When the vacancy-N pair (V_Al–N_O) in α-alumina is calculated with HSE (remark: N_O–v_Al(-4) may not be converged; N_O–v_Al can rearrange into a lower defect; shallow levels aren't counted), the lowest stable charge state is -4 e.

When the Ti-Ca pair (Ti_Hf–Ca_Hf) in m-hafnium oxide is calculated with HSE (remark: shallow levels aren't counted), the lowest stable charge state is -3 e.